DFT results

We ran r2SCAN on Sc2Ru3Sn in Cmmm, #65 and found that its mean interband ε2 from 800 to 2500 nm is 21.
When Y2Nb2C3 in C2/m, #12 is calculated with r2SCAN, the mean interband ε2 from 800 to 2500 nm is 21.
We ran r2SCAN on HoCuPb in P6_3mc, #186 and found that its mean interband ε2 from 800 to 2500 nm is 13.
When Nb5Ga2Al in I4/mcm, #140 is calculated with r2SCAN, the mean interband ε2 from 800 to 2500 nm is 34.